First-principles data

[r²SCAN] LiTa6O15 (Pmc21): mean net atomic charge of Li from Bader analysis = 0.91 e, mean net atomic charge of Ta from Bader analysis = 2.97 e, mean net atomic charge of O from Bader analysis = -1.25 e
[r²SCAN] MnAg2Au (Pmm2): principal EFG component V_zz at the Mn site = 0.66 ×10²¹ V/m², η_Q(Mn) = 0.43, Mn NQCC (absolute value) = 5.30 MHz, max. NQR freq. (Mn) = 1.54 MHz
[r²SCAN] Sc5Fe2Au (I4/mcm): plasma energy ħω_p = 1.88 eV, √⟨v_F²⟩ = 2.03 ×10⁵ m/s, bulk resistivity × electron mean free path = 30.3 ×10⁻¹⁶ Ω m², minimum plasma energy ħω_p = 1.70 eV, max. plasma freq. = 1.97 eV, ρ × λ (best axis) = 27.5 ×10⁻¹⁶ Ω m²
[SevenNet-l3i5 (machine-learned potential)] Al2In3P4Sb (R3m): mean atomic volume = 25.9 Å^3/atom
[r²SCAN] NaZnF4 (P21/c): Zn magnetic moment = 0.31 Bohr magnetons
[MACE-MPA-0 (machine-learned potential)] Na5NpO6 (C2/m), magnesium incorporated on the sodium sublattice (Mg_{Na}) (site 3 of 3), 1 out of 15: substitution energy E_sub = -2.27 eV
[r2SCAN+U] LiBaCeBr6 (P-31c): net spin moment = 0.11 μB/atom
[r²SCAN] V5W2Mo5 (C2/m): closest V–Mo contact distance = 2.63 Å, closest V–W contact distance = 2.65 Å, closest Mo–Mo contact distance = 2.66 Å
[r2SCAN shifted to the HSE06 gap] NaMoSbO5 (P21/c): n(589 nm) at 11° from c = 2.02, n (E ∥ b, λ = 589 nm) = 2.04, n (λ = 589 nm, E at 23° to a) = 2.05
[r2SCAN+D3(BJ)] C4H9NO4Se (Pc), biaxial ε_∥ = -0.8%, (001) plane: mean atomic volume = 9.6 Å^3/atom
[r2SCAN+rVV10] C18H15ISn (P-1): mean net atomic charge of Sn from Bader analysis = 1.55 e, mean net atomic charge of C from Bader analysis = -0.10 e, mean net atomic charge of H from Bader analysis = 0.05 e, mean net atomic charge of I from Bader analysis = -0.47 e
[r²SCAN] K2LiAl3F12 (R-3m): calculated band gap = 7.64 eV